Computed values

According to PBEsol, FeS (P63/mmc) has a unit cell volume (4 atoms) of 46.76 Å³ and a volume per atom of 11.69 Å³.

At the PET-MAD-S 1.6 (machine-learned potential) level, Cd6ZnS7 (R3m) shows a unit cell volume (hexagonal axes) of 1030 Å³ and a number of formula units Z of 3.

According to LDA, ThAl3 (P63/mmc) has a unit cell volume of 163.7 Å³ and a number of atoms in the cell of 8.

According to rev-vdW-DF2, HfNbSnS6 (P-31c) has a unit cell volume of 394.3 Å³, a number of atoms in the cell of 18 and a volume per atom of 21.90 Å³.

According to rVV10, C2CuN2Se2 (C2/m) has a unit cell volume of 254.1 Å³ and a number of atoms in the cell of 14.

According to WC, SrTl2As2 (R-3m) has a unit cell volume (hexagonal axes, 15 atoms) of 440.7 Å³ and a volume per atom of 29.38 Å³.

At the r2SCAN level, Mg6IrGa2 (P-62m) shows a unit cell volume (9 atoms) of 168.2 Å³.

According to PBEsol, B20 PtAl has a unit cell volume of 115.4 Å³ and a number of formula units Z of 4.

According to PET-OMAD-S+D3(BJ) (machine-learned potential), ordered CdI1.5Cl0.5 (R-3m) has a unit cell volume (hexagonal axes) of 1105 Å³ and a number of atoms in the cell of 36.

At the HSE06 level, Mg2ZnAl6 (C2/m) shows a unit cell volume of 333.5 Å³, a number of formula units Z of 2 and a volume per atom of 18.53 Å³.

According to rev-vdW-DF2, GaBNSb (Pmm2) has a unit cell volume (Z = 2) of 135.8 Å³.

At the PET-OMat-S (machine-learned potential) level, L12 Fe3Pt (Pm-3m) shows a unit cell volume (Z = 1) of 52.23 Å³.

At the r2SCAN level, Sr2Ni5Zn5 (Cmmm) shows a unit cell volume (Z = 2) of 380.6 Å³.

At the r2SCAN level, NaGeN (P63mc) shows a unit cell volume (6 atoms) of 86.04 Å³.

At the r²SCAN+rVV10 level, KZn2Bi2 (I4/mmm) shows a unit cell volume of 285.4 Å³ and a number of formula units Z of 2.

According to PET-MAD-S 1.6 (machine-learned potential), HfFeIrIn (F-43m) has a unit cell volume (Z = 4) of 254.3 Å³.

At the r2SCAN level, LiEuAlH6 (F-43m) shows a unit cell volume (Z = 4) of 385.2 Å³.

According to PBEsol, BaRhO6I (P312) has a unit cell volume of 136.2 Å³ and a number of atoms in the cell of 9.

According to PBEsol, Fe6CoNiB8 (Pm) has a unit cell volume of 123.2 Å³ and a number of formula units Z of 1.

At the MACE-MPA-0 (machine-learned potential) level, Mg3Sn2O7 (Cmc21) shows a unit cell volume of 550.7 Å³, a number of atoms in the cell of 48 and a volume per atom of 11.47 Å³.

According to r²SCAN+rVV10, In3ZrCl7 (Cm) has a unit cell volume of 673.2 Å³, a number of formula units Z of 2 and a volume per atom of 30.60 Å³.

According to r²SCAN+rVV10, Hg4ZnS2Te3 (R3m) has a unit cell volume (hexagonal axes) of 887.6 Å³ and a number of formula units Z of 3.

At the r2SCAN level, Ti2Mn2IrPtAl2 (P-4m2) shows a unit cell volume of 112.4 Å³ and a number of formula units Z of 1.

According to PBE, Pb5S2SeTe2 (I4mm) has a unit cell volume of 637.1 Å³ and a number of formula units Z of 2.

According to r²SCAN+rVV10, Li2CuBN2 (C2/m) has a unit cell volume (Z = 2) of 113.8 Å³.

According to LDA, LaAg2 (P6/mmm) has a unit cell volume of 67.42 Å³ and a number of atoms in the cell of 3.

According to rVV10, SnSi3O8 (Cmmm) has a unit cell volume of 221.2 Å³ and a number of formula units Z of 2.

At the r2SCAN level, TaRhAuZn (I-4m2) shows a unit cell volume of 123.4 Å³ and a number of formula units Z of 2.

At the r2SCAN level, Ca3Ni2GeSi3O15 (C2/c) shows a unit cell volume of 1022 Å³, a number of formula units Z of 4 and a volume per atom of 10.65 Å³.

At the HSE12s level, L12 Ni3Ge (Pm-3m) shows a unit cell volume (Z = 1) of 43.52 Å³.

At the PBE level, Zr3NbN4 (Cmmm) shows a unit cell volume (Z = 2) of 189.4 Å³ and a volume per atom of 11.84 Å³.

According to r2SCAN, LiAgTe (Pnma) has a unit cell volume of 272.3 Å³ and a number of atoms in the cell of 12.